Ti$_{4}$Pt$_{2}$Cu$_{3}$ intermetallic in P$\bar{3}$m1, No. 164 by DFT (r2SCAN) -> largest sphere-integrated spin magnetic moment 0.53 μB
SrPdVO$_{5}$ (strontium palladium vanadium oxide) in P$\bar{1}$, No. 2 by DFT (r2SCAN) -> largest sphere-integrated spin magnetic moment 0.59 μB, stabilization energy of the best altermagnetic state over the best competing magnetic state -145 meV per magnetic atom
Ba4Ti2IrO10 in Cmce by DFT (r2SCAN) -> largest sphere-integrated spin magnetic moment 0.45 μB, stabilization energy of the best altermagnetic state over the best competing magnetic state -1.8 meV per magnetic atom
UNi$_{2}$As$_{2}$ (uranium nickel arsenide) in P4/nmm, No. 129 by DFT (r2SCAN) -> largest sphere-integrated spin magnetic moment 2.43 μB
C28H24CoN4O10 in P-1 by r2SCAN+rVV10 -> largest sphere-integrated spin magnetic moment 2.57 μB
Cu$_{2}$Na$_{3}$SbO$_{6}$ in C2/m, No. 12 by r2SCAN+U -> largest sphere-integrated spin magnetic moment 0.69 μB
Ba$_{2}$YUS$_{6}$ (barium yttrium uranium sulfide) in P2$_{1}$/c, No. 14 by r2SCAN+rVV10 -> largest sphere-integrated spin magnetic moment 1.16 μB, stabilization energy of the best altermagnetic state over the best competing magnetic state -1.0 meV per magnetic atom
La$_{2}$CoPdN (lanthanum cobalt palladium nitride) in P4/mmm, No. 123 by DFT (r2SCAN) -> largest sphere-integrated spin magnetic moment 1.40 μB
YCo$_{2}$ intermetallic in P6/mmm, No. 191 by DFT (r2SCAN) -> largest sphere-integrated spin magnetic moment 1.65 μB
V$_{2}$Cr$_{13}$ intermetallic in P$\bar{1}$, No. 2 by DFT (r2SCAN) -> largest sphere-integrated spin magnetic moment 2.46 μB
Cs$_{3}$Mo$_{2}$Br$_{9}$ (cesium molybdenum bromide) in P6$_{3}$/mmc, No. 194 by r2SCAN+U+rVV10 -> largest sphere-integrated spin magnetic moment 2.23 μB, stabilization energy of the best altermagnetic state over the best competing magnetic state -2.7 meV per magnetic atom
NbMn$_{2}$Pd$_{9}$ intermetallic in P4/mmm, No. 123 by DFT (r2SCAN) -> largest sphere-integrated spin magnetic moment 4.21 μB